Simulation summary

When a Eu dopant on a Hf site (Eu(Hf)) in amorphous O-Hf (33.3 at.% Hf, balance O) (mean over sites) is calculated with HSE (remark: this method missed its lab check; a learned potential made the glass; only 2 of 5 sites gave a value), the vertical trap level above the valence band edge for q = -1 → 0 is 0.11 eV and the vertical CTL (-1 → 0) depth from the CBM is 5.57 eV. When a F dopant on a N site (F(N)) in amorphous O-Si-N (36.4 at.% Si and 18.2 at.% N, balance O) (mean over sites) is calculated with HSE (remark: this method missed its lab check in oxides; a learned potential made the glass; HSE06 spreads holes too much in silica; only 1 of 6 sites gave a value), the vertical trap level above the valence band edge for q = 0 → -1 is 6.22 eV and the vertical CTL (0 → -1) depth from the CBM is -0.61 eV. When interstitial Li in amorphous TiO2 (mean over sites) is calculated with HSE (remark: this method missed its lab check; a learned potential made the glass; only 1 of 6 sites gave a value), the vertical trap level above the valence band edge for q = 0 → +1 is 2.50 eV and the vertical CTL (0 → +1) depth from the CBM is 1.74 eV.